With DFT (r2SCAN), we obtain for CaMgAu$_{2}$ [Fm$\bar{3}$m, #225] a shear modulus of elasticity of 12 GPa and an E-modulus of 34 GPa. Calculations on HfNbGaC [P3m1, #156] with DFT (r2SCAN) yield a shear modulus of elasticity of 83.2 GPa and an E-modulus of 214 GPa. Calculations on NaLuF4 [P3] with DFT (r2SCAN) yield a shear modulus of elasticity of 48.3 GPa and an E-modulus of 123 GPa. Calculations on MgHf$_{4}$S$_{5}$ [P6$_{3}$/mmc, #194] with DFT (r2SCAN) yield a shear modulus of elasticity of 94 GPa and an E-modulus of 230 GPa. With r2SCAN+U, we obtain for FeB2O4 [I-42d] a shear modulus of elasticity of 96 GPa and an E-modulus of 245 GPa. With r2SCAN+rVV10, we obtain for potassium pentafluoroaluminate [P4/mmm, #123] a shear modulus of elasticity of 20 GPa and an E-modulus of 50 GPa. Calculations on NaTiO2F [Pnma] with DFT (r2SCAN) yield a shear modulus of elasticity of 75.8 GPa and an E-modulus of 187 GPa. With DFT (PBE), we obtain for TbRh2Zn [#225] a shear modulus of elasticity of 41.7 GPa and an E-modulus of 113 GPa.